Computed values

r²SCAN+rVV10 gives gamma-magnesium silver antimonide an average on-site harmonic force constant for magnesium of 49 N/m, an average on-site harmonic force constant for silver of 86 N/m and an average on-site harmonic force constant for antimony of 100 N/m.

HSE06 predicts that Li2PbThSe4 (P2/m, #10) has a calculated band gap of 1.74 eV.

PBEsol gives RaTiF6 (F-43m, #216) a bulk modulus K of 27 GPa.

optB86b-vdW gives Pb4MgS5 (R-3m, #166) a calculated band gap of 0.34 eV.

PBEsol+DMFT predicts that HfNbPtS6 (P3m1) has a largest screened d-shell local moment in the paramagnetic phase of 0.232 μB, a largest instantaneous d-shell moment m_inst of 1.676 μB and a quasi-particle mass in units of the bare band mass of 1.169.

HSE06 predicts that interstitial hydrogen (H_i) in Ca3SiO (Imma, #74) has a donor level (1+/0) above Ev of 0.59 eV and a donor level (1+/0) below Ec of 0.00 eV.

r²SCAN+rVV10 gives CaAs2S4 (P1, #1) an E(VB) − E(VB−1) of 0.39 eV.

r2SCAN gives Sc2TiS4 (C2/m) a net spin moment of 0.00 μ_B/atom.

r2SCAN gives Sr5Ga2 (Ibam, #72) a number of 4s electrons per gallium atom in filled states of 1.7, a Ga 4s-band center vs. EF (occupied states) of -5.47 eV, a number of 4p electrons per gallium atom in filled states of 3.7 and a Ga 4p-band center vs. EF (occupied states) of -0.82 eV.

r2SCAN predicts that Ru2Si (C2/m, #12) has a number of 4d electrons per ruthenium atom in filled states of 7.3, a Ru 4d-band center vs. EF (occupied states) of -3.25 eV, a number of 3p electrons per silicon atom in filled states of 2.6 and a Si 3p-band center vs. EF (occupied states) of -5.14 eV.

HISS gives Ra2SO (Imm2, #44) an atomic volume of 29.6 A^3/atom.

HSE12s gives a (100)-oriented Hf5In2 surface (C2/m, #12) (film 6.3 angstroms in thickness) an E_vac − EF of 3.44 eV.

r²SCAN+rVV10 gives CuSe2 (010) deposited on Ba2ZnAs2 (110) (remark: this method failed a lab check: work of separation) a separation work of 0.874 J m-2.

r²SCAN+rVV10 gives C5H3ClN2O2 (P21/c, #14) an energy above hull (E_hull) of 521 meV atom⁻¹, an E_coh of 4.84 eV per atom and a density of 1.81 g/cm³.

r2SCAN gives Sc5Zr3N8 (R-3m) a color coordinate L* of 47, a CIELAB a* (+ red, − green) of 68, a CIE b* of 1 and a CIELAB chroma C* of 68.

r²SCAN+rVV10 shifted to the HSE06 gap gives C10H6BrN3S (P-1, #2) a lowest photon energy with direct absorption coefficient α_dir ≥ 1 μm⁻¹ of 3.29 eV, a calculated absorption edge offset above Eg of 0.06 eV, a lowest photon energy with direct absorption coefficient α_dir ≥ 10 μm⁻¹ of 3.41 eV, an α_dir(589 nm) of 0.00 per μm and a maximum theoretical PV efficiency for a 0.5-micrometer-thick absorber (direct absorption only) of 2.1 %.